Within PET-OMat-S (machine-learned potential), Zr$_{2}$NiAsP (P6$_{3}$/mmc) is found to have a minimum optical phonon frequency ω$_{min}$ at the Γ point (imaginary modes negative) of 76.66 cm-1.